Computed values

When Zr6In2H (Fm-3m) is calculated with DFT (r2SCAN), the N_4d(EF) of Zr in states/(eV·Zr atom) is 0.54, the N_5s(EF) of In in states/(eV·In atom) is 0.012, the N_5p(EF) of In in states/(eV·In atom) is 0.19 and the N_1s(EF) of H in states/(eV·H atom) is 0.003.